{"compound": "trigonal TiZr₂S₂Se₄", "space_group": "P-3m1", "method": "optPBE-vdW", "unit cell volume [Å³]": 218.5, "number of atoms in the cell": 9}
{"compound": "KLiTe2", "space_group": "P63/mmc", "method": "PET-OMAD-S (machine-learned potential)", "unit cell volume [Å³]": 271.0, "number of formula units Z": 2}
{"compound": "rhombohedral W₂Ti₂HfN₅", "space_group": "R3m", "method": "SevenNet-l3i5 (machine-learned potential)", "remark": "doubtful: it relaxed to a cell whose proportions differ from the given one's by over 8%", "unit cell volume (hexagonal axes) [Å³]": 311.8, "number of formula units Z": 3}
{"compound": "orthorhombic Ti₃ZrO₈", "space_group": "Cmmm", "method": "SevenNet-l3i5 (machine-learned potential)", "unit cell volume [Å³]": 272.3, "number of formula units Z": 2}
{"compound": "triclinic Rb₂GeO₃", "space_group": "P-1", "method": "r2SCAN+U", "unit cell volume [Å³]": 228.0, "number of atoms in the cell": 12}
{"compound": "trigonal Y₂PBr₂", "space_group": "P-3m1", "method": "r2SCAN+rVV10", "unit cell volume [Å³]": 134.9, "number of formula units Z": 1}
{"compound": "tetragonal hafnium oxide", "method": "GGA-PBE", "unit cell volume [Å³]": 67.34, "number of formula units Z": 2}
{"compound": "cubic NiPtMo₂Si₂", "space_group": "F-43m", "method": "r²SCAN", "unit cell volume (96 atoms) [Å³]": 1510}
{"compound": "monoclinic Cd₂PbRbCsSe₄", "space_group": "Cm", "method": "PET-OMAD-S+D3(BJ) (machine-learned potential)", "unit cell volume (Z = 2) [Å³]": 526.5}
{"compound": "rhombohedral Rh₃Ca₂As", "space_group": "R-3m", "method": "PET-OMAD-S (machine-learned potential)", "unit cell volume (hexagonal axes) [Å³]": 308.5, "number of atoms in the cell": 18}
{"compound": "orthorhombic Cs₄Mo₃O₁₂H₂", "space_group": "Fdd2", "method": "r²SCAN", "unit cell volume [Å³]": 3599, "number of formula units Z": 8}
{"compound": "trigonal Cr₅Te₈", "space_group": "P-3m1", "method": "PET-OMat-S (machine-learned potential)", "unit cell volume (Z = 1) [Å³]": 327.2, "volume per atom [Å³]": 25.17}
{"compound": "tetragonal Ag₂RhSrF₈", "space_group": "I-4m2", "method": "r²SCAN", "unit cell volume (Z = 2) [Å³]": 326.6, "volume per atom [Å³]": 13.61}
{"compound": "tetragonal hafnium silicate", "space_group": "I4₁/amd", "method": "r²SCAN", "unit cell volume (Z = 4) [Å³]": 256.4}
{"compound": "VCr3", "space_group": "Immm", "method": "GGA-PBEsol", "unit cell volume [Å³]": 92.06, "number of atoms in the cell": 8}
{"compound": "tetragonal Cs₂Ge₂Cl₃Br₃", "space_group": "P-4m2", "method": "PET-OMAD-S (machine-learned potential)", "unit cell volume [Å³]": 305.7, "number of formula units Z": 1}